With r2SCAN+rVV10, we obtain for OsO2F3 [P21/c] a shortest Os–O bond length of 1.65 Å and a shortest Os–F bond length of 1.86 Å.
With DFT-r2SCAN, we obtain for ZrTiGe [P4/nmm] a smallest titanium–titanium separation d_min of 2.71 Å, a shortest Ti–Ge bond length of 2.72 Å and a shortest Zr–Ge bond length of 2.81 Å.